Computed values

tetragonal Sn4Pd15Cr (P4/mmm, #123) | r2SCAN | avg. Bader vol. (Cr): 11.0 Å^3 | avg. Bader vol. (Pd): 16.2 Å^3 | avg. Bader vol. (Sn): 15.4 Å^3
orthorhombic Ag5Ca6Ge (Cmmm, #65) | r2SCAN | imaginary dielectric function ε2 (interband only) at 0.5 eV: 48 | imaginary dielectric function ε2 (interband only) at 0.75 eV: 57 | imaginary dielectric function ε2 (interband only) at 1 eV: 41 | imaginary dielectric function ε2 (interband only) at 1.25 eV: 24 | imaginary dielectric function ε2 (interband only) at 1.5 eV: 13 | imaginary dielectric function ε2 (interband only) at 2 eV: 7.4
tetragonal GaZrAu2 (I4/mmm, #139) | r2SCAN | ε′(633 nm): -4.7 | imaginary permittivity ε″ at 633 nm: 23
orthorhombic Co5MoZr6 (Cmmm, #65) | r2SCAN | magnetic moment per atom: 0.32 μB per atom